Computed values

tetragonal LiGa(SeO3)2 (I-42d, #122)
functional: DFT (r2SCAN)
cV(298 K): 0.556 kJ/(kg K)

Ba3SrNb2O9 (P-3m1), -3% biaxial strain in the (10-10) plane
functional: hybrid DFT (HSE06)
remark: without LO-TO splitting
highest-frequency Γ mode without LO–TO splitting: 870 cm-1

orthorhombic CoNi14Al (Amm2, #38)
functional: r2SCAN+SOC
Co orbital moment for magnetization along the b axis: 0.074 μB
orbital moment per Co atom (M ∥ c): 0.067 μB

tetragonal Ti3RuZn4 (P4/mmm, #123)
functional: MACE-MPA-0 (machine-learned potential)
lowest optical-branch frequency at the BZ center (negative for an imaginary mode): 62.48 cm-1

triclinic SrAu3Sb2 (P-1, #2)
functional: r2SCAN+rVV10
worst-axis resistivity scaling figure of merit ρ0 × λ: 119 ×10⁻¹⁶ Ω m²

tetragonal Zr2TiGa2 (P4/mbm, #127)
functional: hybrid DFT (HSE06)
calculated Eg: 0.00 eV

orthorhombic Ra2SrCl6 (Immm, #71)
functional: r2SCAN+rVV10
hole effective mass along b: 1.4 m0
hole eff. mass (a direction): 3.1 m0
hole effective mass along [001]: 3.5 m0

Y2Pd15Ag2 (R-3m)
functional: DFT (r2SCAN)
450 nm reflectance: 54 %
550 nm reflectance: 56 %
633 nm reflectance: 60 %
650 nm reflectance: 61 %